First-principles data

SnGeSi$_{6}$ (Pm, monoclinic)
functional: r²SCAN+SOC
ΔE$_{mix}$ vs. P2/m SnSi$_{3}$ and P2/m GeSi$_{3}$: 3.169 meV/atom